Calculated properties

Calculations on B20 PtAl with DFT (LDA) yield a volume of the unit cell (8 atoms) of 113.2 Å³ and a volume per atom of 14.15 Å³.
With HSE06+D3(BJ), we obtain for Mg2TeCl2 [P-3m1] a conventional cell volume (5 atoms) of 115.1 Å³.
Calculations on NbNi2 [Immm] with TM yield a cell volume V (Z = 2) of 76.30 Å³.
With DFT (PBEsol), we obtain for BeFeNiSi [F-43m] a volume of the unit cell (Z = 4) of 153.0 Å³.
With DFT (r2SCAN), we obtain for In6N2P2SbAs [P1] a conventional cell volume of 281.9 Å³ and a number of atoms in the cell of 12.
With MACE-MPA-0 (machine-learned potential), we obtain for BeZn2Se3 [Immm] a cell volume of 212.0 Å³, a number of atoms in the cell of 12 and a volume per atom of 17.67 Å³.
Calculations on CrAl12 [Im-3] with SevenNet-l3i5 (machine-learned potential) yield a volume of the unit cell of 420.3 Å³ and a number of formula units Z of 2.
Calculations on Au2In2TeS3 [C2] with DFT (r2SCAN) yield a conventional cell volume of 430.7 Å³, a number of formula units Z of 2 and a volume per atom of 26.92 Å³.